First-principles data

Formula  Space group  Theory  Volume per atom [Å3/atom]
Ca1 Co2 Sn2  #139  MS0  19.5
Ag1 Ga1 Se1 Te1  #24  r2SCAN+rVV10  27.2
Br10 Rh1 Y6  #2  r2SCAN+rVV10  30.7
Ag2 Li1 Se4 Ta1  #111  AM05  29.6
K2Na2IO6  C2/m  r2SCAN meta-GGA  15.8
V5Mn4Al2Si  P-3m1  r2SCAN meta-GGA  13.2
Fe1 K1 Se2  #15  PET-OMat-S (machine-learned potential)  27.9
Al1 Cu1 P4  #76  r2SCAN+rVV10  18.8
V6Ru5Pt  Cmmm  r2SCAN meta-GGA  13.7
L12 PdAu3  Pm-3m  vdW-DF3-opt2  16.8
CdLaPd  P-62m  PET-OMAD-S (machine-learned potential)  23.0
Ac1 Cs1 Nb2 O7  #123  r2SCAN meta-GGA  16.0